Formula & Space group & Theory & Remark & Total spin moment per formula unit [μB] \\
\hline
Be7Cd24LiSe32 & P-43m & r2SCAN+rVV10 & - & 0.00 \\
Sc6IrAlSn & P-6 & r²SCAN & - & 2.35 \\
Mn2Fe2SrO8 & R-3 & PBE+U & - & 0.00 \\
CeLa2P3 & P-3m1 & r2SCAN+rVV10 & - & 0.81 \\
TiY3O & Pm-3m & GGA-PBEsol & doubtful; another spin order may be lower & 0.76 \\
Fr3AlCl6 & P21/m & r2SCAN+rVV10 & - & 0.00 \\
Ge2AsP3 & Pnma & r²SCAN & - & 0.00 \\
Mn3Ge2As & Cmcm & r²SCAN & - & 9.63 \\
Cd8Hg15Mg8BaS32 & I-4 & HSEsol & - & 0.00 \\
PdPtNi6 & Fm-3m & r²SCAN & - & 5.62 \\
RuTl3Br6 & P21/c & r2SCAN+rVV10 & - & 1.0 \\
SnCo3Sc2 & P63/mmc & r²SCAN & - & 3.61 \\
ZnAu3 & R-3m & r²SCAN & - & 0.00 \\
WNbKO6 & Pmn21 & GGA-PBEsol & - & 0.00 \\
Zr5C3N2 & R-3m & r2SCAN+rVV10 & - & 0.00 \\
zinc disulfide & Pa-3 & r²SCAN & - & 0.00 \\